At the DFT-r2SCAN level, orthorhombic MoGa₂ [Cmcm] shows a unit-cell volume of 181.1 Å³, a number of formula units Z of 4 and a volume per atom of 15.09 Å³.

At the DFT-r2SCAN level, orthorhombic Pu₃HfO₇ [Cmcm] shows a unit-cell volume of 623.5 Å³ and a number of atoms in the cell of 44.

According to DFT-PBE, monoclinic NaVSe₂ [P2/c] has a unit-cell volume of 168.3 Å³ and a number of formula units Z of 2.

At the PET-OMat-S (machine-learned potential) level, Ti4Nb4Si5Ge3 [Pm] shows a unit-cell volume of 256.1 Å³ and a number of formula units Z of 1.